AcMnOTe2 (space group #12) was studied in DFT-r2SCAN, where its magnetic moment equals 0.82 μB per atom.
Within DFT-r2SCAN, TlBa2Cu2AmO7 (space group #25) is found to have a magnetic moment of 0.00 μB per atom.
Within DFT-r2SCAN, RbLaCuO3 (space group C2/m) is found to have a magnetic moment of 0.00 μB per atom.
Within HSE12s, vanadium monotelluride (VTe) (space group #63) is found to have a magnetic moment of 0.00 μB per atom.
Within DFT-r2SCAN, Ti4MnIr3 (space group #139) is found to have a magnetic moment of 0.00 μB per atom.
Rh5AsP2 (space group #139) was studied in DFT-r2SCAN, where its magnetic moment equals 0.00 μB per atom.
Within DFT-r2SCAN, a (110) slab of MnFe2Ge (around 8 angstroms thick, outermost iron swapped out for cobalt) is found to have a magnetic moment of 1.85 μB per atom.
ordered Sn0.5Ge0.5O2 (space group #14) was studied in r²SCAN+rVV10, where its magnetic moment equals 0.00 μB per atom.